Calculated properties

Formula & Symmetry & Theory & Result \\
\hline
tetragonal AgAl & P4/nmm & r2SCAN & cell volume V 65.92 Å³; number of formula units Z 2 \\
orthorhombic Ga₂Sb₃N₄As & Imm2 & MACE-MPA-0 (machine-learned potential) & cell volume V 366.5 Å³; number of formula units Z 2 \\
monoclinic Mn₃Te₂Se₂ & C2/m & r2SCAN & cell volume V (Z = 2) 326.8 Å³; volume per atom 23.34 Å³ \\
AlSiTe & R-3m & r2SCAN & cell volume V (hexagonal axes) 504.4 Å³; number of formula units Z 6 \\
zinc(II) oxide (ZnO) & - & HSE06 & cell volume V 47.77 Å³; number of atoms in the cell 4; volume per atom 11.94 Å³ \\
monoclinic HfSeS & Cm & PBE+D3(BJ) & cell volume V (Z = 6) 415.8 Å³ \\
trigonal ScAgP₂S₆ & P-31c & PET-MAD-S 1.6+D3(BJ) (machine-learned potential) & cell volume V 421.0 Å³; number of formula units Z 2 \\
monoclinic CsPbLuF₆ & C2/c & PBE & cell volume V 687.2 Å³; number of atoms in the cell 36 \\
monoclinic barium vanadium sulfide (BaVS₃) & Cc & r2SCAN & cell volume V (Z = 4) 474.6 Å³ \\
β-HgS & F-43m & SevenNet-l3i5 (machine-learned potential) & cell volume V (Z = 4) 216.7 Å³ \\
orthorhombic BaAg₂SnS₄ & I222 & SCAN & cell volume V (16 atoms) 404.6 Å³; volume per atom 25.29 Å³ \\
BaSn2 & P63/mmc & r2SCAN+SOC & cell volume V (6 atoms) 216.7 Å³ \\
orthorhombic W₂Au₃P₅ & Pmn2₁ & r2SCAN+rVV10 & cell volume V 1275 Å³; number of formula units Z 8 \\
monoclinic zinc metasilicate (ZnSiO₃) & C2/m & MACE-MPA-0 (machine-learned potential) & cell volume V (20 atoms) 197.8 Å³ \\
tetragonal bismuth tantalate (BiTaO₄) & I4₁/a & HSE06 & cell volume V 320.8 Å³; number of formula units Z 4 \\
MoAl5 & R32 & r2SCAN & cell volume V (hexagonal axes) 272.5 Å³; number of formula units Z 3; volume per atom 15.14 Å³ \\